formula; symmetry; case; method; remark; result
ZrAl2Si; I4/mmm; -; DFT-PBEsol; -; "lowest optical phonon at the zone centre (negative if imaginary) 117.1 cm⁻¹; resistivity from phonons at 300 K (in the basal plane) 31.25 μΩ cm; resistivity from phonons at 300 K (along c) 19.96 μΩ cm; electron-phonon coupling constant λ 0.589; electrons' mean free path at 300 K 5.423 nm"
GaSiS3; No. 162; -; r2SCAN+SOC; -; undoped Seebeck coefficient (900 K) -344 μV/K
C4H14Br4N2Pd; No. 14; -; r2SCAN+rVV10; -; "elastic constant (C11) 43.0 GPa; elastic constant (C12) 11.0 GPa; elastic constant (C13) 17.6 GPa; elastic constant (C22) 27.7 GPa; elastic constant (C23) 15.2 GPa; elastic constant (C33) 26.8 GPa"
Ti5Si2C3; R-3m; -; DFT-r2SCAN; -; "reflectance (450 nm) 46 %; reflectance (550 nm) 49 %; reflectance (633 nm) 50 %; reflectance (650 nm) 51 %"
IrAgTlF6; No. 5; -; DFT-r2SCAN; -; "electron density of states mass 18 m_e; effective density of conduction states at 300 K 1.9e+21 per cm³; distance to the next conduction band of its spin 2.39 eV; distance to the conduction bottom of the other spin 2.21 eV; hole mass 6.8 m_e; hole density of states mass 5.5 m_e"
MoIn3O7; No. 4; -; r2SCAN+U shifted to the HSE06 gap; -; "calculated onset above band gap 0.83 eV; onset of direct absorption at 10 per μm 3.55 eV; direct absorption at 589 nm 0.19 per μm; efficiency of an ideal solar cell 0.5 μm thick by direct absorption 10.2 %"
GdPoCl; P4/nmm; -; r2SCAN+rVV10; -; volume 27 Å³ per atom
CaCuSe2O6; No. 15; at 600 kelvin; DFT-r2SCAN; -; "lattice thermal conductivity within one 100 nm grain (a) 1.1 W/(m K); lattice thermal conductivity within one 100 nm grain (b) 2.3 W/(m K); lattice thermal conductivity within one 100 nm grain (c) 1.6 W/(m K)"
Nd(HCO2)3; No. 160; (11-20) surface, O termination above H, C and O, from the bulk band edges; DFT-HSE06; 4f levels left out; surface ionization energy 7.8 eV
TiPdPt14; P4/mmm; -; DFT-r2SCAN; -; states at Fermi level with spin-orbit coupling 1.13 per eV per atom
MoZr2Ba3O9; No. 12; -; r2SCAN+U; -; electron effective mass 0.78 electron masses
Fe2Re3B; No. 194; -; DFT-r2SCAN; -; "largest atomic moment 2.70 μB; magnetisation 0.00 T; size of the spin polarisation at Fermi level 0.00 %; lead of parallel spins over the best other order -119.9 meV per magnetic atom"
Sn2Nb5Ta; No. 132; -; Eliashberg theory (on r2SCAN's linear response, with PBEsol's spin-orbit correction); -; "Sommerfeld coefficient γ in r2SCAN, with any correction for spin-orbit coupling 58.89 mJ/(mol K²); superconducting temperature by anisotropic Eliashberg theory in r2SCAN, with any correction for spin-orbit coupling 18.1 K; electron-phonon coupling λ 1.58; superconducting temperature by isotropic Eliashberg theory 17.6 K; spread of the superconducting gap over the Fermi surface in r2SCAN, with any correction for spin-orbit coupling 36 %; London penetration depth without defects in r2SCAN, with any correction for spin-orbit coupling 105 nm"
RbBe2BO3F2; No. 155; negative charge carriers (e⁻); r2SCAN+SOC; -; "Seebeck coefficient at 900 K (doping 1e+18 per cm³) -560 μV/K; Seebeck coefficient at 900 K (doping 1e+19 per cm³) -363 μV/K; Seebeck coefficient at 900 K (doping 1e+20 per cm³) -177 μV/K"
AlN; -; N_i–Hf_Al pair; PBE0; -; "binding energy (positive if they attract) (Hf_Al(+1) + N_i(+1) → Hf_Al–N_i(+2)) -0.69 eV; binding energy (positive if they attract) (Hf_Al(+1) + N_i(0) → Hf_Al–N_i(+1)) 0.78 eV; binding energy (positive if they attract) (Hf_Al(+1) + N_i(-1) → Hf_Al–N_i(0)) 1.64 eV; binding energy (positive if they attract) (Hf_Al(+1) + N_i(-3) → Hf_Al–N_i(-2)) 2.95 eV"
hexagonal Li3Sb; No. 194; -; PBEsol on HSE06 bands+SOC; -; "electron mobility at 300 K (mean over directions) 231.2 cm²/(V s); electron mobility at 300 K (in the basal plane) 228.3 cm²/(V s); electron mobility at 300 K (along c) 237.1 cm²/(V s); hole mobility at 300 K (mean over directions) 141.0 cm²/(V s); hole mobility at 300 K (in the basal plane) 184.9 cm²/(V s); hole mobility at 300 K (along c) 53.11 cm²/(V s)"